Calculated properties

Q: What does r2SCAN+U give for a neutral O vacancy in SrV13O18 (space group P1) (site 1a at 0.04 0.46 0.68, O-rich)?
A: The change of net moment is 0.0 μB.

Q: What does r2SCAN+U give for a neutral O vacancy (V_O) in rhombohedral MoY₃O₆ (space group R3̄) (18f site at (0.03, 0.21, 0.4), O-rich conditions)?
A: The change of net moment is 0.0 μB.

Q: What does DFT-r2SCAN give for a neutral Zr vacancy in Ba4Zr3O10 (space group I4/mmm) (site 4e at 0 0 0.14, Zr-rich)?
A: The change of net moment is 0.0 μB.

Q: What does r2SCAN+U give for a neutral O vacancy (V_O) in monoclinic MnCa₂SbO₆ (space group P2₁/m) (2e site (0.92, 0.25, 0.97), under O-rich conditions)?
A: The change of net moment is 2 μB.

Task: estimate the DFT-r2SCAN result for a neutral Si vacancy (V_Si) in tetragonal SnZn₂SiP₄ (space group I4̄) (in the silicon-rich limit) (remark: ends as P on Si's site beside a vacancy of P).
Answer: change of net moment 0.0 μB

Q: What does DFT-r2SCAN give for a neutral Ge vacancy (V_Ge) in monoclinic Sr₂GeO₄ (space group P2₁/c) (in the germanium-rich limit)?
A: The change of net moment is 0.0 μB.

Q: What does r2SCAN+U give for a neutral V vacancy in Zn2V3O8 (space group C2/m) (site 2a at 0 0 0, V-rich)?
A: The change of net moment is 1 μB.

Task: estimate the DFT-r2SCAN result for a neutral Sc vacancy (V_Sc) in tetragonal NiScC₂ (space group P4/nmm) (in the scandium-rich limit) (remark: ends as Ni on Sc's site beside a vacancy of Ni).
Answer: change of net moment 0.0 μB

Q: What does r2SCAN+U give for a neutral vanadium vacancy (Vac_V) in monoclinic V₇Ba₈O₂₂ (space group C2/m) (V-rich chemical potentials, position 4i, (x, y, z) = (0.05, 0, 0.13))?
A: The change of net moment is -5 μB.